{"compound": "tetragonal AcIrBeN", "space_group": "P4/nmm", "method": "r²SCAN", "interband ε2 at 0.5 eV": 29, "interband ε2 at 0.75 eV": 17, "interband ε2 at 1 eV": 13, "interband ε2 at 1.25 eV": 13, "interband ε2 at 1.5 eV": 11, "interband ε2 at 2 eV": 9.6}
{"compound": "monoclinic CaAgF4", "space_group": "C2/c", "system": "neutral V(Ag) center, pure-element reservoirs, 24-atom supercell", "method": "GGA-PBEsol", "formation energy [eV]": 1.66}
{"compound": "α-Ti", "space_group": "P63/mmc", "method": "r²SCAN", "E_f [eV/atom]": 0.02}
{"compound": "ZrAs8O18", "space_group": "C2/c", "method": "r²SCAN", "NN As–O separation [angstrom]": 1.66, "NN Zr–O separation [angstrom]": 2.17}
{"compound": "hexagonal Rb3MnH8", "space_group": "P6_3mc", "method": "r²SCAN", "NN Mn–H separation [angstrom]": 1.56, "NN Rb–H separation [angstrom]": 2.86}
{"compound": "tetragonal PbSn4Te5", "space_group": "I4/mmm", "method": "r2SCAN+rVV10", "atomic volume [Å³ per atom]": 32.2}
{"compound": "monoclinic KCaAsS4", "space_group": "P2_1/m", "method": "r2SCAN + SOC", "hole-band spin splitting [meV]": 0.00, "linear spin-splitting coefficient for holes [eV Å]": 0.00, "spin splitting of the conduction band [meV]": 0.00, "CB spin-splitting coefficient α [eV Å]": 0.00}
{"compound": "tetragonal CrFe2Co", "space_group": "P4/mmm", "method": "r²SCAN", "electric field gradient (EFG) Vzz at chromium nuclei [×10²¹ V/m²]": 0.83, "EFG asymmetry parameter η at the Cr site": 0.00, "Cr quadrupolar coupling constant CQ (absolute value) [MHz]": 3.03, "maximum chromium nuclear quadrupole resonance (NQR) frequency [MHz]": 1.51, "electric field gradient (EFG) Vzz at iron nuclei [×10²¹ V/m²]": -2.91, "EFG asymmetry parameter η at the Fe site": 0.87}
{"compound": "cubic La2InGa", "space_group": "Fm-3m", "system": "(110) facet, film thickness 8.1 Å", "method": "GGA-PBEsol", "E_surf [J/m²]": 0.94}
{"compound": "tetragonal CoAl4Si", "space_group": "I4/mcm", "system": "spin-orbit: if heavy", "method": "isotropic Eliashberg theory in r2SCAN", "isotropic Eliashberg Tc [K]": 1.9}
{"compound": "Sr6YFe(BO3)6", "space_group": "R-3", "method": "r2SCAN+U", "n(Y 4d) per atom summed over filled states": 1.1, "occupied Y 4d band center relative to the valence band maximum [eV]": -3.25, "n(Fe 3d) per atom summed over filled states": 5.6, "occupied Fe 3d band center relative to the valence band maximum [eV]": -5.81, "n(B 2p) per atom summed over filled states": 1.0, "occupied B 2p band center relative to the valence band maximum [eV]": -4.17}
{"compound": "orthorhombic Hg3SeS2", "space_group": "Imm2", "method": "r²SCAN", "net spin moment [Bohr magnetons per atom]": 0.00}
{"compound": "orthorhombic Sr2Ga2Sn3", "space_group": "Cmcm", "method": "r²SCAN", "NN Ga–Sn separation [angstrom]": 2.83, "NN Sr–Ga separation [angstrom]": 3.41, "NN Sr–Sn separation [angstrom]": 3.46}
{"compound": "VCoIr2", "space_group": "P4/mmm", "method": "r²SCAN", "bare intraband plasma frequency ħω_p [eV]": 4.18, "localised surface plasmon Q factor (−ε1/ε2) for 633 nm light": 0.10, "fraction of incident sunlight absorbed by an opaque specimen [%]": 31, "light transmittance τv of a 10 nm layer [%]": 8, "width of the hyperbolic frequency range [eV]": 0.00, "average imaginary part of the interband relative permittivity (800–2500 nm)": 71}
{"compound": "triclinic In2SnS5", "space_group": "P1", "method": "PET-MAD-S 1.6 (machine-learned potential)", "GH [GPa]": 10.61, "Young's modulus E in the Hill approximation [GPa]": 26.56, "Poisson's ratio νH in the Hill approximation": 0.252, "speed of sound (longitudinal, polycrystalline) [km s⁻¹]": 2.999, "polycrystalline shear wave velocity [km s⁻¹]": 1.726, "Debye temperature from elastic constants [K]": 184.4}
{"compound": "rhombohedral Sc4Ru2RhSn", "space_group": "R-3m", "method": "r²SCAN", "bare intraband plasma frequency ħω_p [eV]": 3.84, "minimum Drude plasma frequency over polarization directions [eV]": 3.55, "first (lowest) plasmon energy [eV]": 13.35, "localised surface plasmon Q factor (−ε1/ε2) for 633 nm light": 0.09, "fraction of incident sunlight absorbed by an opaque specimen [%]": 43, "light transmittance τv of a 10 nm layer [%]": 37}